Within r²SCAN, Ba$_{2}$CrO$_{4}$ (Pnma) is found to have a magnetic moment of 0.00 μB per formula unit.